DFT results

CaY2O4 [Cmcm] / DFT (r2SCAN) / low-frequency dielectric constant 26.6
TiVO<sub>4</sub> [I4<sub>1</sub>md] / r2SCAN+U / m* of holes parallel to the (001) plane 2.5 mₑ / hole effective mass along c 1.4 mₑ
SrCuPtGe2 [I-4m2], (100) surface, 6.4 Å film / DFT (r2SCAN) (remark: doubtful) / N(E) within ~0.2 eV of E<sub>F</sub> 0.505 states/eV per atom
Ta<sub>4</sub>W<sub>3</sub>Ir [Pmmm] / DFT (r2SCAN) / unscreened intraband plasma energy 5.26 eV / lowest bare plasma energy over all polarisations 4.95 eV / lowest volume plasmon energy E<sub>p</sub> 23.77 eV / plasmonic figure of merit −ε′/ε″ at 633 nm 0.18 / solar absorptivity of the opaque material 37 % / visible light transmission (VLT) through a 10 nm film 17 %